At the r²SCAN level, LaPd2B2C in I4/mmm shows a unit cell volume of 161.4 Å³ and a number of atoms in the cell of 12. At the r2SCAN+rVV10 level, Zn₃WO₆ in R3̄ shows a unit cell volume (hexagonal axes, Z = 6) of 654.6 Å³. At the PET-MAD-S 1.6 (machine-learned potential) level, Al4PAs2Sb in Pmm2 shows a unit cell volume of 190.3 Å³, a number of atoms in the cell of 8 and a volume per atom of 23.79 Å³. At the r²SCAN level, FeLa₂TiO₆ in P2₁/c shows a unit cell volume (20 atoms) of 247.7 Å³ and a volume per atom of 12.38 Å³. According to r2SCAN+D3(BJ), SnPtSe₄ in P3m1 has a unit cell volume (6 atoms) of 144.6 Å³. According to SevenNet-0 (machine-learned potential), beta-lithium sulphate has a unit cell volume of 345.3 Å³ and a number of atoms in the cell of 28. At the SOGGA level, Sc₆Sn₂S in P3̄m1 shows a unit cell volume (9 atoms) of 189.6 Å³. At the rVV10 level, zirconium fluoride in Ccce shows a unit cell volume (Z = 4) of 248.4 Å³. According to r2SCAN+rVV10, RbBiGeS₄ in P2₁/c has a unit cell volume of 753.8 Å³ and a number of formula units Z of 4. At the MEAM (force field) level, Mg₅Y in C2/m (remark: doubtful: it relaxed to a cell whose proportions differ from the given one's by over 8%) shows a unit cell volume (Z = 2) of 286.9 Å³. According to revPBE, CdZnS₂ in P3m1 has a unit cell volume (4 atoms) of 96.59 Å³ and a volume per atom of 24.15 Å³. At the GGA-PBE level, MnNiAl₂ in P4/mmm shows a unit cell volume (4 atoms) of 50.37 Å³. At the r²SCAN level, Pm6IO12 in R-3 shows a unit cell volume (hexagonal axes) of 864.7 Å³ and a number of atoms in the cell of 57. According to r2SCAN+rVV10, Ni₃IrSe₈ in P3̄m1 has a unit cell volume of 223.2 Å³, a number of atoms in the cell of 12 and a volume per atom of 18.60 Å³. At the HSE06 level, Hg7Al in Fm-3m shows a unit cell volume of 784.2 Å³ and a number of atoms in the cell of 32. At the GGA-PBE level, Rb₃W in Fm3̄m shows a unit cell volume of 725.4 Å³, a number of formula units Z of 4 and a volume per atom of 45.34 Å³.